First-principles data

Task: estimate the HSE06 hybrid DFT result for CaAgBi in P63mc (remark: without spin-orbit coupling).
Answer: calculated band gap 0.1 eV

Task: estimate the r2SCAN meta-GGA result for B20Co61P19 amorphous alloy (remark: a learned potential made the glass).
Answer: mass per unit volume 7.46 g/cc